r2SCAN+rVV10 gives K3TbY2S6 in C2/m a number of 3p electrons per potassium atom in filled states of 6.0, a centre of gravity of the occupied K 3p states with respect to the top of the valence band of -12.70 eV, a number of 5d electrons per terbium atom in filled states of 1.8, a number of 4d electrons per yttrium atom in filled states of 1.7, a number of 3p electrons per sulfur atom in filled states of 4.9 and a centre of gravity of the occupied S 3p states with respect to the top of the valence band of -1.43 eV.
r2SCAN+U predicts that Fe3O4F2 in C2/m has a number of 3d electrons per iron atom in filled states of 5.6, a centre of gravity of the occupied Fe 3d states with respect to the top of the valence band of -6.04 eV, a number of 2p electrons per oxygen atom in filled states of 5.1, a centre of gravity of the occupied O 2p states with respect to the top of the valence band of -2.88 eV, a number of 2p electrons per fluorine atom in filled states of 5.7 and a centre of gravity of the occupied F 2p states with respect to the top of the valence band of -5.14 eV.
r²SCAN predicts that BaPtIn in C2/m has a number of 5p electrons per barium atom in filled states of 6.0, a DOS-weighted average of E − E_F over occupied Ba 5p states of -13.79 eV, a number of 5d electrons per platinum atom in filled states of 9.2, a DOS-weighted average of E − E_F over occupied Pt 5d states of -2.91 eV, a number of 5s electrons per indium atom in filled states of 1.5 and a DOS-weighted average of E − E_F over occupied In 5s states of -5.36 eV.
r2SCAN+U gives Cu2Cr2O7 in C2/c a number of 3d electrons per copper atom in filled states of 9.2, a centre of gravity of the occupied Cu 3d states with respect to the top of the valence band of -4.10 eV, a number of 3d electrons per chromium atom in filled states of 3.9, a centre of gravity of the occupied Cr 3d states with respect to the top of the valence band of -4.99 eV, a number of 2p electrons per oxygen atom in filled states of 4.8 and a centre of gravity of the occupied O 2p states with respect to the top of the valence band of -4.47 eV.
r²SCAN gives RbCuAm2S4 in Cmcm a number of 4p electrons per rubidium atom in filled states of 6.0, a DOS-weighted average of E − E_F over occupied Rb 4p states of -10.92 eV, a number of 3d electrons per copper atom in filled states of 9.6, a DOS-weighted average of E − E_F over occupied Cu 3d states of -2.39 eV, a number of 6d electrons per americium atom in filled states of 2.0 and a number of 5f electrons per americium atom in filled states of 6.5.
r²SCAN predicts that Na2Tl2OsO6 in C2/m has a number of 6s electrons per thallium atom in filled states of 1.6, a centre of gravity of the occupied Tl 6s states with respect to the top of the valence band of -4.18 eV, a number of 6p electrons per thallium atom in filled states of 0.7, a centre of gravity of the occupied Tl 6p states with respect to the top of the valence band of -3.98 eV, a number of 5d electrons per osmium atom in filled states of 4.7 and a centre of gravity of the occupied Os 5d states with respect to the top of the valence band of -6.40 eV.
r2SCAN+U gives K2CaNpF8 in I-4m2 a number of 3p electrons per potassium atom in filled states of 6.0, a centre of gravity of the occupied K 3p states with respect to the top of the valence band of -10.58 eV, a number of 6d electrons per neptunium atom in filled states of 1.1, a centre of gravity of the occupied Np 6d states with respect to the top of the valence band of -4.09 eV, a number of 5f electrons per neptunium atom in filled states of 3.6 and a centre of gravity of the occupied Np 5f states with respect to the top of the valence band of -0.61 eV.
r²SCAN gives Ba2Au4Ga3Ge in P-4m2 a number of 5p electrons per barium atom in filled states of 6.0, a DOS-weighted average of E − E_F over occupied Ba 5p states of -13.57 eV, a number of 5d electrons per gold atom in filled states of 9.6, a DOS-weighted average of E − E_F over occupied Au 5d states of -4.95 eV, a number of 4s electrons per gallium atom in filled states of 1.5 and a DOS-weighted average of E − E_F over occupied Ga 4s states of -6.14 eV.